compound	symmetry	method	remark	intrinsic carrier concentration at 300 K [cm^-3]	intrinsic carrier concentration at 600 K [cm^-3]	intrinsic carrier concentration at 900 K [cm^-3]
CaAs	P-62m	HSE06 + spin-orbit coupling	-	4.9e+16	2.2e+18	1.1e+19
SiSe (silicon monoselenide)	Cmc21	r2SCAN + spin-orbit coupling	The undoped crystal's own electrons and holes change the coefficient by 10 μV/K or more up to 10¹⁸ per cm³ at 600 K and up to 10¹⁹ at 900 K, and the second set's often at heavier doping and lower temperature too. Those values, of which some even have their sign reversed, hang on the gap, and on giving electrons and holes the same relaxation time. r2SCAN usually makes a gap too narrow. HSE06 gives these bands a gap of 1.01 eV	1.5e+14	1.8e+17	2.4e+18